Calculated properties

| compound | symmetry | method | result |
|---|---|---|---|
| Lu2NCl2 | P-3m1 | r2SCAN+rVV10 | unit cell volume (Z = 1) 94.10 Å³; volume per atom 18.82 Å³ |
| wurtz-stannite copper zinc germanium selenide | - | GGA-PBEsol | unit cell volume (16 atoms) 343.3 Å³ |
| Sc2Mg4Co | I4/mmm, #139 | r²SCAN | volume of the unit cell 290.9 Å³; number of formula units Z 2 |
| Mg2CdZnTe4 | Pm, #6 | GGA-PBEsol | unit cell volume 257.4 Å³; number of formula units Z 1; volume per atom 32.17 Å³ |
| Mo2CrN | P63/mmc | r2SCAN+rVV10 | conventional cell volume 101.8 Å³; number of atoms in the cell 8 |
| BaIrNiZn | R3m, #160 | r²SCAN | unit cell volume (hexagonal axes) 262.0 Å³; number of atoms in the cell 12; volume per atom 21.83 Å³ |
| CdSe | Fm-3m | rSCAN | unit cell volume 183.2 Å³; number of atoms in the cell 8 |
| Ag3SnTe3 | R-3, #148 | r2SCAN+rVV10 | unit cell volume (hexagonal axes, 42 atoms) 1130 Å³ |
| SnSiO4 | F222, #22 | PBE+D3(BJ) | unit cell volume 822.8 Å³; number of formula units Z 8; volume per atom 17.14 Å³ |
| CaPt2Au4 | I4/mmm, #139 | GGA-PBEsol | unit cell volume (Z = 2) 253.5 Å³ |
| SnPtS4 | P2/m | PBE+D3(BJ) | unit cell volume (6 atoms) 120.2 Å³ |
| wurtzite cadmium sulphide | - | r2SCAN+D4 | unit cell volume (4 atoms) 100.4 Å³ |